First-principles data

rhombohedral ordered ScTe0.5S0.5 [R3m, No. 160]; PET-MAD-S 1.6 (machine-learned potential); unit cell volume (hexagonal axes, 12 atoms): 254.1 Å³
tetragonal magnesium zirconium germanide (MgZr2Ge) [P4/mmm, No. 123]; MS2; unit cell volume: 77.88 Å³; number of atoms in the cell: 4
ZrTiC [R3m]; SevenNet-l3i5 (machine-learned potential); unit cell volume (hexagonal axes): 140.2 Å³; number of formula units Z: 3
orthorhombic intermetallic RuIr3 [Fmmm, No. 69]; r2SCAN meta-GGA; unit cell volume: 224.3 Å³; number of formula units Z: 4
orthorhombic intermetallic Sr2CaAu [Pnma, No. 62]; PET-OMAD-S (machine-learned potential); unit cell volume (Z = 4): 583.2 Å³
monoclinic iron aluminum germanide (Fe4AlGe) [C2/m, No. 12]; r2SCAN meta-GGA; unit cell volume (Z = 2): 148.9 Å³; volume per atom: 12.41 Å³
CaCd2Zn2Se5 [R3m]; r2SCAN meta-GGA; unit cell volume (hexagonal axes): 822.7 Å³; number of atoms in the cell: 30
AgNi4Sn [F-43m]; r2SCAN meta-GGA; unit cell volume (Z = 4): 315.1 Å³
triclinic beryllium cadmium mercury telluride (BeCd2Hg2Te5) [P1, No. 1]; HSE06 hybrid DFT; unit cell volume: 321.7 Å³; number of formula units Z: 1
zinc-blende aluminum phosphide [F-43m, No. 216]; DFT (PBEsol); unit cell volume (8 atoms): 163.5 Å³
cubic indium nitride [F-43m, No. 216]; DFT-LDA; unit cell volume: 121.0 Å³; number of atoms in the cell: 8
monoclinic Hf2Ta4Os2Rh5Sb5Te2 [C2, No. 5]; r2SCAN meta-GGA; unit cell volume (40 atoms): 832.4 Å³; volume per atom: 20.81 Å³
orthorhombic ordered Cs0.75Rb0.25Cl [Cmmm, No. 65]; PET-OMat-S (machine-learned potential); unit cell volume: 683.2 Å³; number of atoms in the cell: 16
tetragonal Ti4CN3 [P4/mmm, No. 123]; PET-OMat-S (machine-learned potential); unit cell volume (8 atoms): 78.05 Å³; volume per atom: 9.756 Å³
hexagonal intermetallic FeNi7 [P-6m2, No. 187]; PET-OMat-S (machine-learned potential); unit cell volume: 87.17 Å³; number of formula units Z: 1
tetragonal strontium iridium arsenide (SrIr2As2) [I4/mmm, No. 139]; HSE06 hybrid DFT; unit cell volume (Z = 2): 199.4 Å³; volume per atom: 19.94 Å³